Calculated properties

- Mg1 Pt2 Y2 (P4/mbm, no. 127): r²SCAN (remark: metallic, and in good metals electrons carry most of the heat) Pugh's ductility index (B/G) 3.13, vl 3.93 km/s, transverse acoustic velocity 1.86 km/s, Debye velocity 2.10 km/s, ΘD 223 K, minimum lattice thermal conductivity κ_min 0.54 W/(m·K)
- Eu6 O12 Te1 (R3̄, no. 148): r²SCAN Pugh's ductility index (B/G) 2.12, vl 5.51 km/s, transverse acoustic velocity 2.96 km/s, Debye velocity 3.31 km/s, ΘD 405 K, minimum lattice thermal conductivity κ_min 1.1 W/(m·K)